Computed values

amorphous Al2SiO5 / r2SCAN+rVV10 (remark: a learned potential made the glass; this method failed its lab check; its conductivities tend to be low) / Allen-Feldman thermal conductivity (600 K): 1.57 W/(m K)
amorphous Sn0.73Zr0.27O2 / r2SCAN+rVV10 (remark: a learned potential made the glass; this method failed its lab check; its conductivities tend to be low) / Allen-Feldman thermal conductivity (100 K): 0.424 W/(m K) / Allen-Feldman thermal conductivity (150 K): 0.582 W/(m K) / Allen-Feldman thermal conductivity (200 K): 0.696 W/(m K) / Allen-Feldman thermal conductivity (250 K): 0.777 W/(m K) / Allen-Feldman thermal conductivity (400 K): 0.907 W/(m K) / Allen-Feldman thermal conductivity (500 K): 0.946 W/(m K)
amorphous Ta0.69Si0.21Pb0.1O2.245 / r2SCAN+rVV10 (remark: a learned potential made the glass; this method failed its lab check; its conductivities tend to be low) / Allen-Feldman thermal conductivity (600 K): 0.688 W/(m K)
amorphous Ta0.82Zr0.1Si0.08O2.41 / r2SCAN+rVV10 (remark: a learned potential made the glass; this method failed its lab check; its conductivities tend to be low) / Allen-Feldman thermal conductivity (100 K): 0.349 W/(m K) / Allen-Feldman thermal conductivity (150 K): 0.462 W/(m K) / Allen-Feldman thermal conductivity (200 K): 0.542 W/(m K) / Allen-Feldman thermal conductivity (250 K): 0.601 W/(m K) / Allen-Feldman thermal conductivity (400 K): 0.705 W/(m K) / Allen-Feldman thermal conductivity (500 K): 0.741 W/(m K)
amorphous Zn0.46Ga0.35Sn0.19O1.365 / r2SCAN+rVV10 (remark: a learned potential made the glass; this method failed its lab check; its conductivities tend to be low) / Allen-Feldman thermal conductivity (100 K): 0.481 W/(m K) / Allen-Feldman thermal conductivity (150 K): 0.626 W/(m K) / Allen-Feldman thermal conductivity (200 K): 0.722 W/(m K) / Allen-Feldman thermal conductivity (250 K): 0.788 W/(m K) / Allen-Feldman thermal conductivity (400 K): 0.890 W/(m K) / Allen-Feldman thermal conductivity (500 K): 0.920 W/(m K)